Simulation summary

When La₄N₂Se₃ in C2/c is calculated with r²SCAN+rVV10, the bulk elastic modulus is 68 GPa. We ran r²SCAN+rVV10 on barium platinum copper bromide (Ba₆Pt₂CuBr₃) in C2/m and found that its Bader partial charge averaged over Ba sites is 1.23 e, its Bader partial charge averaged over Pt sites is -1.74 e, its Bader partial charge averaged over Cu sites is -1.26 e and its Bader partial charge averaged over Br sites is -0.88 e. When GaB₃PAs₃ in Cm is calculated with GFN1-xTB (tight binding), the lowest Γ-point phonon frequency excluding acoustic modes (imaginary reported as negative) is 21.95 cm-1. We ran r²SCAN on largely disordered AlSr on top of a-HfO₂, with 7 O/nm² at the interface (remark: a learned potential made the glass) and found that its vacuum work function of the separated metal slab is 3.167 eV. When CsLaP₄O₁₂ in P2₁ (structure relaxed at the r²SCAN level) is calculated with an optimally tuned hybrid with spin-orbit coupling, the theoretical direct band gap is 9.35 eV. We ran PBEsol on Ni₃GeS₄ in Pc and found that its electronic DOS in a window of about ±0.4 eV centered on the Fermi energy is 0.618 states/eV per atom and its energy relative to the I4̄2m ordering is 20.43 meV/atom. When CaNi₂SiAs in I4mm is calculated with HSE06, the lowest Γ-point phonon frequency excluding acoustic modes (imaginary reported as negative) is 98.28 cm-1. When KHg₂(SO₃)Cl₃ in Cmc2₁ is calculated with r²SCAN+rVV10, the principal EFG component Vzz at the K site is -2.20 ×10²¹ V/m², the ηQ(K) is 0.40, the abs(CQ) for K is 3.21 MHz, the highest nuclear quadrupole resonance frequency of potassium is 1.64 MHz, the principal EFG component Vzz at the S site is -2.06 ×10²¹ V/m² and the ηQ(S) is 0.72. We ran r²SCAN on bismuth scandium aluminum oxide (Bi₂ScAlO₆) in P2₁/c and found that its principal EFG component Vzz at the Bi site is -14.1 ×10²¹ V/m², its ηQ(Bi) is 0.22, its abs(CQ) for Bi is 144 MHz, its highest nuclear quadrupole resonance frequency of bismuth is 24.0 MHz, its principal EFG component Vzz at the Sc site is 0.27 ×10²¹ V/m² and its ηQ(Sc) is 0.85. We ran r²SCAN on La₉ScMg₂ intermetallic in P4/mmm and found that its bulk elastic modulus is 28 GPa. When the K₄Ru(NO₂)₆(0001) surface in R3̄ (K-terminated, with 3 O beneath) is calculated with r²SCAN, the E_surf is 0.18 J/m². When sodium uranium tin chloride (Na₂USnCl₈) in P2/m is calculated with r²SCAN+U, the n(U 6d) per atom summed over filled states is 2.1, the n(U 5f) per atom summed over filled states is 2.7, the uranium 5f band centre (filled states only, valence band top at zero) is -1.50 eV, the n(Sn 5s) per atom summed over filled states is 2.0, the tin 5s band centre (filled states only, valence band top at zero) is -4.71 eV and the n(Sn 5p) per atom summed over filled states is 1.2. We ran r²SCAN+rVV10 on Sr₃PdSn₃Bi₂ intermetallic in P6̄2m (remark: elastically unstable) and found that its elastic stiffness C11 is 38.4 GPa, its elastic stiffness C12 is 72.7 GPa, its elastic stiffness C13 is 26.8 GPa, its elastic stiffness C33 is 93.1 GPa and its elastic stiffness C44 is 21.2 GPa. We ran r²SCAN+rVV10 on Ba₆AuI₃Br₂ in C2/m and found that its Bader partial charge averaged over Ba sites is 1.20 e, its Bader partial charge averaged over Au sites is -2.18 e, its Bader partial charge averaged over I sites is -1.01 e and its Bader partial charge averaged over Br sites is -1.00 e. When TlBa₂SbS₅ in Cmc2₁ is calculated with r²SCAN+rVV10, the closest Sb–S contact distance is 2.46 angstrom, the closest Tl–S contact distance is 2.49 angstrom and the closest Ba–S contact distance is 3.13 angstrom. We ran r²SCAN with HSE06 band edges on a Fe vacancy in iron titanium silicide (Fe₂TiSi) in Fm3̄m (at the allowed chemical potentials that minimize its formation energy) (remark: further charges may be stable) and found that its formation energy at the VBM for charge state -2 is 2.16 eV. We ran r²SCAN on Sc₃MgIn₄ intermetallic in I4/mmm and found that its Im ε_inter at ħω = 0.5 eV is 47, its Im ε_inter at ħω = 0.75 eV is 31, its Im ε_inter at ħω = 1 eV is 30, its Im ε_inter at ħω = 1.25 eV is 26, its Im ε_inter at ħω = 1.5 eV is 21 and its Im ε_inter at ħω = 2 eV is 20. We ran r²SCAN on SrCa₂Cu₂ intermetallic in P4/mbm and found that its ratio of absorption cross-section to particle volume for a small sphere suspended in water at wavelengths of 400 to 700 nm is 40 μm²/μm³ and its ratio of absorption cross-section to particle volume for a small sphere suspended in water at wavelengths of 700 to 1350 nm is 5.8 μm²/μm³. We ran PBEsol on zinc selenide (ZnSe) in P6₃/mmc and found that its electronic DOS in a window of about ±0.2 eV centered on the Fermi energy is 0.157 states/eV per atom and its mean carrier speed at the Fermi energy is 3.542 10⁵ m/s. When calcium bismuth oxide (CaBiO₃) in C2/c is calculated with r²SCAN (remark: has imaginary modes), the frequency of the most unstable phonon mode is -18 cm-1, the ω_max is 598 cm-1 and the ωLO,max at Γ is 597 cm-1. We ran r²SCAN+rVV10 on Im-3m Li(100) on Pm-3m TbZn(100), fit 3 and found that its work of separation is 1.93 J/m², its shortest interatomic distance across the interface is 2.84 angstrom and its contact potential difference is -1.33 eV. When C₁₀H₁₄Cd₂Cl₄CuN₄O₈ in P1̄ is calculated with r²SCAN+rVV10, the shear modulus is 8.1 GPa, the Young's modulus is 21.6 GPa, the Poisson's ratio (μ) is 0.33, the density ρ is 2.43 g/cm^3, the bulk modulus under hydrostatic loading is 17.8 GPa and the universal elastic anisotropy index is 5.4. When CaCu2F8 in I422 is calculated with r²SCAN, the dominant Raman mode frequency is 580 cm-1, the area fraction of the most intense Raman line in per cent is 48, the scattering efficiency of the strongest Raman line is 450 ×10⁻⁹ per cm per sr, the total Raman scattering efficiency S is 930 ×10⁻⁹ per cm per sr and the isotropic average of the electronic dielectric tensor is 2.64. When ruthenium aluminum silicide (Ru₂AlSi) in Fm3̄m is calculated with LDA, the mean atomic volume is 12.4 Å³ per atom.